First-principles data

Formula & Symmetry & Functional & Result \\
\hline
Mn2STe & P-6m2 & PBE & total magnetic moment 0.00 μB per formula unit \\
LuSe3 & P4/nmm & r²SCAN+rVV10 & magnetic moment per formula unit 0.00 μB \\